Computed values

With DFT-r2SCAN, we obtain for CaPt3Ga2(10-10) (P6/mmm, hexagonal) (CaPt termination above Ga) a workfunction of 4.0 eV.
Calculations on a (11-20) film of LiZrSe2 (about 11 Å thick, with Te for the outermost Se) with vdW-DF-C09 yield a workfunction of 4.5 eV.
Calculations on Sc4ZnAl3(11-23) (R-3m, rhombohedral) with DFT-r2SCAN yield a workfunction of 3.7 eV.
With r2SCAN+rVV10, we obtain for the (111) surface of zinc-blende HgSe (F-43m) (ending in Se over Hg) a workfunction of 6.4 eV.
With DFT-r2SCAN, we obtain for TaMo3(114) (Immm, orthorhombic) a workfunction of 4.2 eV.
Calculations on CaYAuAg(110) (F-43m, cubic) (5.0 Å film) with DFT-PBEsol yield a workfunction of 2.9 eV.
With DFT-r2SCAN, we obtain for Mo6ZnP(211) (Pm-3, cubic) a workfunction of 4.2 eV.
With DFT-r2SCAN, we obtain for YCu3O4(111) (Pm-3n, cubic) (Cu3O4 termination above Y) a workfunction of 5.0 eV.
With DFT-r2SCAN, we obtain for IrAu2Zn5(100) (I4/mmm, tetragonal) (8.0 Å film) (remark: doubtful: the cells may differ in a second way, such as a distortion that only some of them made, so their differences needn't come from the stated change) a workfunction of 4.2 eV.
Calculations on CrB-type ThCo(001) (ThCo termination above ThCo) with DFT-r2SCAN yield a workfunction of 3.3 eV.
With DFT-r2SCAN, we obtain for HfMn(110) (Pm-3m, cubic) a workfunction of 4.3 eV.
Calculations on the (170) surface of Sr3Pd2As3 (Cmcm) with DFT-r2SCAN yield a workfunction of 3.4 eV.
With DFT-r2SCAN, we obtain for Y3HfAs4(110) (Cmmm, orthorhombic) (a half-occupied layer of Y termination above 2 As) a workfunction of 2.6 eV.
With r2SCAN+D3(BJ), we obtain for the (0001) surface of Sc3S2 (R-3c) (11.7 Å film) a workfunction of 4.1 eV.
Calculations on V3Au2(101) (I4/mmm, tetragonal) (Au termination above V) with DFT-r2SCAN yield a workfunction of 4.2 eV.
With HISS, we obtain for Mo3MnAl2C2(11-20) (P3m1, trigonal) (4.4 Å film) (remark: doubtful) a workfunction of 4.0 eV.